HSE06 gives In2Al4As3P3 [P3m1] (+1.5% biaxial strain in the (0001) plane) a strain perpendicular to the (0001) plane of -0.704 %.
r2SCAN predicts that InGaNAs [R3m] (-1% equibiaxial strain in (0001)) has a strain perpendicular to the (0001) plane of 0.519 %.
r²SCAN+D3(BJ) gives HfPt2Se5Te [P3m1] (-0.8% equibiaxial strain in (0001)) a strain perpendicular to the (0001) plane of 1.321 %.
r2SCAN predicts that ordered Mg0.4Cd0.6S [R3m] (+0.75% equibiaxial strain in (0001)) has a strain perpendicular to the (0001) plane of -0.636 %.